Calculated properties

Formula; Symmetry; Functional; Density [g/cm³]; Energy above competing phases [meV/atom]; Cohesive energy [eV/atom]; States at Fermi level [per eV per atom]
YRe2; R-3m; DFT (r2SCAN); 13.73; 8; 6.62; 0.66